According to r²SCAN, OsIr2 in #63 has a volume of the conventional unit cell of 169.8 Å³, a number of atoms in the cell of 12 and a volume per atom of 14.15 Å³. At the GGA-PBEsol level, cubic Li3Bi in Fm-3m shows a volume of the conventional unit cell of 293.5 Å³ and a number of atoms in the cell of 16.